Formula  Space group  Method  Result
Ag₂ZnO₄  I4₁/a  r2SCAN  main component Vzz of the EFG tensor at O -12.3 ×10²¹ V/m²; O-site field-gradient asymmetry parameter 0.39; absolute value of the nuclear quadrupole coupling constant of oxygen 7.64 MHz; highest nuclear quadrupole resonance frequency of oxygen 2.23 MHz
LiTl2AcCl6  P21/c  r2SCAN+rVV10  main component Vzz of the EFG tensor at Li -0.015 ×10²¹ V/m²; Li-site field-gradient asymmetry parameter 0.68; absolute value of the nuclear quadrupole coupling constant of lithium 0.015 MHz; highest nuclear quadrupole resonance frequency of lithium 0.008 MHz; main component Vzz of the EFG tensor at Tl -3.94 ×10²¹ V/m²; Tl-site field-gradient asymmetry parameter 0.23
Ba6AgAu2  Pnnm  r2SCAN  main component Vzz of the EFG tensor at Ag 1.85 ×10²¹ V/m²; Ag-site field-gradient asymmetry parameter 0.82
C₁₃H₁₄ClN₃O₃  P-1  r2SCAN+rVV10  main component Vzz of the EFG tensor at Cl 34.8 ×10²¹ V/m²; Cl-site field-gradient asymmetry parameter 0.12; absolute value of the nuclear quadrupole coupling constant of chlorine 68.8 MHz; highest nuclear quadrupole resonance frequency of chlorine 34.5 MHz